Calculated properties

Formula  Symmetry  Theory  Result
NiAgCu2  P4mm  r²SCAN  volume of the conventional unit cell 50.59 Å³; number of formula units Z 1
CaIn2O4 (calcium indium oxide)  Fd-3m  r²SCAN  volume of the conventional unit cell 798.6 Å³; number of formula units Z 8
PbAs2O6  P-31m  r²SCAN  volume of the conventional unit cell (Z = 1) 114.4 Å³
YAg3PdO4  P1  r²SCAN  volume of the conventional unit cell (54 atoms) 828.9 Å³
Ba2MnGe2O8  P4bm  PBE+U  volume of the conventional unit cell 417.8 Å³; number of atoms in the cell 26
SbSeBr  P2_1/m  rVV10  volume of the conventional unit cell (Z = 2) 186.3 Å³; volume per atom 31.05 Å³
GeSi4C5  R3m  LDA  volume of the conventional unit cell (hexagonal axes, 30 atoms) 335.1 Å³
Ti2Nb3MoC6 (titanium niobium molybdenum carbide)  C2/m  r²SCAN  volume of the conventional unit cell 257.3 Å³; number of atoms in the cell 24
Nb3C2P  P6_3/mmc  PET-MAD-S 1.6 (machine-learned potential)  volume of the conventional unit cell (12 atoms) 154.8 Å³
SnO (tin oxide)  P2_13  r²SCAN+rVV10  volume of the conventional unit cell (8 atoms) 141.4 Å³
Pd  Fm-3m  GGA-PBEsol  volume of the conventional unit cell 58.35 Å³; number of atoms in the cell 4
Ho2Mn2C3 (holmium manganese carbide)  C2/m  r²SCAN  volume of the conventional unit cell (14 atoms) 183.8 Å³
MnP-type NiGe  -  MACE-MPA-0 (machine-learned potential)  volume of the conventional unit cell 109.7 Å³; number of atoms in the cell 8
CrVO4 (chromium vanadium oxide)  Cmmm  RPBE  volume of the conventional unit cell 119.9 Å³; number of atoms in the cell 12
NaAlSe2  I4/mcm  r²SCANh  volume of the conventional unit cell (16 atoms) 368.8 Å³
CO2-III  -  LDA  volume of the conventional unit cell (Z = 4) 145.3 Å³; volume per atom 12.11 Å³